Formula, Symmetry, System, Method, Surface semilocal ionisation energy [eV], Surface semilocal electron affinity [eV]
Ca4F30MgSn5, P-1, "(-211) surface plane, against: CdTe", r2SCAN+rVV10, 10.28, 4.13